At the SevenNet-l3i5 (machine-learned potential) level, PtRhMo₂ (space group Cmmm, No. 65) (+4.5% shear strain between [100] and [010]) shows an E_strain of 12.40 meV/atom and a shearing stress (τ) of 5.782 GPa.
At the PET-OMAD-S (machine-learned potential) level, InNb₃ (space group Pm-3n, No. 223) (+2% biaxial strain in the (001) plane) shows an E_strain of 9.023 meV/atom and a ⟨σ_∥⟩ (tension positive) of 3.885 GPa.
According to PET-OMat-S (machine-learned potential), SnCdPb₂S₄ (space group P4mm, No. 99) (+0.5% biaxial strain in the (001) plane) has an E_strain of 0.484 meV/atom and a ⟨σ_∥⟩ (tension positive) of 0.608 GPa.
At the DFT-r2SCAN level, ordered In₀.₃₇₅Ga₀.₆₂₅P₀.₂₅As₀.₇₅ (space group R3m, No. 160) (-0.8% biaxial strain in the (0001) plane) shows an E_strain of 1.448 meV/atom and a ⟨σ_∥⟩ (tension positive) of -1.214 GPa.
According to DFT (LDA), AuTlBr4 (space group C2/m) (-2.25% biaxial strain in the (010) plane, other dimensions held) has an E_strain of 4.683 meV/atom and a ⟨σ_∥⟩ (tension positive) of -1.177 GPa.
According to DFT-r2SCAN, ordered Hf₀.₂₅Zr₀.₅Ti₀.₂₅O₂ (space group P-42m, No. 111) (-0.5% biaxial strain in the (100) plane) has an E_strain of 0.753 meV/atom and a ⟨σ_∥⟩ (tension positive) of -2.244 GPa.
At the DFT-r2SCAN level, SrAl2O4 (space group P21) (-1.5% biaxial strain in the (100) plane, other dimensions held) shows an E_strain of 4.110 meV/atom and a ⟨σ_∥⟩ (tension positive) of -2.911 GPa.
According to SevenNet-0 (machine-learned potential), Co₁₃Rh₃ (space group Cmm2, No. 35) (+1% biaxial strain in the (010) plane) has an E_strain of 2.450 meV/atom and a ⟨σ_∥⟩ (tension positive) of 3.378 GPa.
At the PET-MAD-S 1.6+D3(BJ) (machine-learned potential) level, ordered In₀.₂₅Al₀.₇₅N (space group P3m1, No. 156) (+1.6% biaxial strain in the (0001) plane) shows an E_strain of 6.926 meV/atom and a ⟨σ_∥⟩ (tension positive) of 5.855 GPa.
According to DFT-PBEsol, ordered LiTa₀.₅Nb₀.₅O₃ (space group Amm2, No. 38) (+1% biaxial strain in the (001) plane) has an E_strain of 1.210 meV/atom and a ⟨σ_∥⟩ (tension positive) of 1.390 GPa.
According to rev-vdW-DF2, InS (space group R3m, No. 160) (-3.6% biaxial strain in the (0001) plane, other dimensions held) has an E_strain of 23.76 meV/atom and a ⟨σ_∥⟩ (tension positive) of -4.147 GPa.
At the PET-OMAD-S (machine-learned potential) level, AlGa₂B₃N₂P₄ (space group Cm, No. 8) (+0.75% biaxial strain in the (001) plane) shows an E_strain of 1.102 meV/atom and a ⟨σ_∥⟩ (tension positive) of 1.811 GPa.